Si: the Si(001) surface with 1 B, 1 Cl and 2 Si added, structure 3aa800; PBEsol; net change in energy since the start: 0.60 eV
HfO2: monoclinic HfO2 with 2 Al added, and 2 Hf and 1 O removed, structure 68575a; r²SCAN; net change in energy since the start: -0.83 eV
Al2O3: α-Al2O3 with 1 C, 1 Mg and 2 H added, and 2 Al removed, in charge state +2, structure 6c7ba2; r²SCAN; net change in energy since the start: -0.33 eV
GaN: GaN with 1 F, 1 N and 1 Si added, and 1 Ga removed, structure c17626; PBEsol; net change in energy since the start: -1.22 eV